Computed values

## Rb6As2TeSe3S4 (Cm)
G0W0 from r²SCAN results
least direct gap by G0W0 from r2SCAN: 3.46 eV
excess of the least direct gap over the band gap by G0W0 from r2SCAN: 0.00 eV